cubic BaGd in Pm3̄m, cubic by DFT-LDA (remark: another spin order may be lower) -> total magnetic moment 7.49 μB per formula unit
CaC2-type barium dioxide by HSE06 hybrid DFT -> total magnetic moment 0.00 μB per formula unit
CaMn3V4O12 in C2/m by r2SCAN+U -> total magnetic moment 19.0 μB per formula unit
rhombohedral TiFeCo₃Au in R3m, rhombohedral by GGA-PBEsol (remark: doubtful; another spin order may be lower) -> total magnetic moment 5.35 μB per formula unit
orthorhombic ZrFe₃Co₂ in Imm2, orthorhombic by MS1 -> total magnetic moment 10.03 μB per formula unit
NaSmVO4 in P-421m by r2SCAN+U (remark: 4f moments left out) -> total magnetic moment 0.00 μB per formula unit
orthorhombic Ca₃Pd₂P₃ in Cmcm, orthorhombic by r2SCAN meta-GGA -> total magnetic moment 0.00 μB per formula unit
cubic Ta₃Ga₂N in P4₁32, cubic by r2SCAN meta-GGA -> total magnetic moment 0.00 μB per formula unit
rhombohedral sodium hexabromorhenate(IV) in R3̄, rhombohedral by r2SCAN+rVV10 -> total magnetic moment 0.00 μB per formula unit
trigonal Co₂NiBi₆O₁₈ in P321, trigonal by PBE+U (remark: another spin order may be lower) -> total magnetic moment 5.48 μB per formula unit
tetragonal In₂AsP in P4̄m2, tetragonal by HSE06 hybrid DFT -> total magnetic moment 0.00 μB per formula unit
cubic Bi₅S₈ in F4̄3m, cubic by r2SCAN+rVV10 (remark: the magnetic order is undecided) -> total magnetic moment 0.86 μB per formula unit